r2SCAN with HSE06 band edges gives Mn on Ni's site in Ca4NiO6 [R-3c] (remark: further charges may be stable) a unpaired electrons (charge 0) of 3. r2SCAN with HSE06 band edges gives the V_Si defect in alpha-Si3N4 (6c site (0.08, 0.51, 0)) (remark: further charges may be stable) a unpaired electrons (charge -4) of 0.00. r2SCAN with HSE06 band edges predicts that Li on Cd's site in Cd3SiO5 [P4/nmm] (site 4d at 0 0 0) (remark: further charges may be stable) has a unpaired electrons (charge 0) of 1 and a unpaired electrons (charge -1) of 0.00. r2SCAN with HSE06 band edges gives the Sn_In defect in cubic ZnIn2S4 [Fd-3m] (remark: further charges may be stable) a unpaired electrons (charge +1) of 0.00 and a unpaired electrons (charge 0) of 1. r2SCAN with HSE06 band edges predicts that the Ge_Hf defect in HfGe2O6 [C2/c] has a unpaired electrons (charge +1) of 1, a unpaired electrons (charge 0) of 0.00 and a unpaired electrons (charge -2) of 0.00. r2SCAN with HSE06 band edges gives the S_N defect in Y2(CN2)3 [R-3c] a unpaired electrons (charge +1) of 0.00, a unpaired electrons (charge -1) of 0.00 and a unpaired electrons (charge -2) of 1. r2SCAN with HSE06 band edges gives Nb vacancy in BaNbSbO6 [P-31c] a unpaired electrons (charge +1) of 0.00, a unpaired electrons (charge 0) of 1, a unpaired electrons (charge -1) of 0.00, a unpaired electrons (charge -2) of 1, a unpaired electrons (charge -3) of 0.00 and a unpaired electrons (charge -5) of 0.00. r2SCAN with HSE06 band edges gives the V_N defect in Hf2ON2 [P1] (Wyck. 1a, frac. coords. 0.98 0.2 0.92) (remark: further charges may be stable) a unpaired electrons (charge +3) of 0.00, a unpaired electrons (charge +2) of 1 and a unpaired electrons (charge +1) of 0.00. r2SCAN with HSE06 band edges gives the Al_i defect in AlTaO4 [I41md] (remark: further charges may be stable) a unpaired electrons (charge +3) of 0.00 and a unpaired electrons (charge +2) of 1. r2SCAN with HSE06 band edges predicts that the Pb_Bi defect in Bi3Ga5O12 [Ia-3d] has a unpaired electrons (charge +1) of 0.00, a unpaired electrons (charge 0) of 1 and a unpaired electrons (charge -1) of 0.00. r2SCAN with HSE06 band edges gives the Si_As defect in Mg2AsN3 [Cmc21] (remark: further charges may be stable) a unpaired electrons (charge 0) of 1 and a unpaired electrons (charge -1) of 0.00. r2SCAN+rVV10 with HSE06 band edges predicts that the I_Te defect in sulvanite-type Cu3TaTe4 (remark: further charges may be stable) has a unpaired electrons (charge +1) of 0.00 and a unpaired electrons (charge 0) of 1. r2SCAN+rVV10 with HSE06 band edges gives the V_S defect in Ge4Se3S [P-1] a unpaired electrons (charge +2) of 0.00, a unpaired electrons (charge 0) of 0.00, a unpaired electrons (charge -1) of 1 and a unpaired electrons (charge -2) of 0.00. r2SCAN with HSE06 band edges gives the Co_Mg defect in MgSn2O3 [Pnma] a unpaired electrons (charge 0) of 3 and a unpaired electrons (charge -1) of 2. r2SCAN+rVV10 with HSE06 band edges gives the V_Te defect in SrCa3Te4 [Cmmm] (site multiplicity 4, Wyckoff letter i, coordinates 0, 0.25, 0) (remark: further charges may be stable) a unpaired electrons (charge +2) of 0.00, a unpaired electrons (charge +1) of 1 and a unpaired electrons (charge 0) of 0.00. r2SCAN with HSE06 band edges predicts that the Co_Si defect in β-SiC has a unpaired electrons (charge +1) of 0.00, a unpaired electrons (charge 0) of 1 and a unpaired electrons (charge -1) of 2.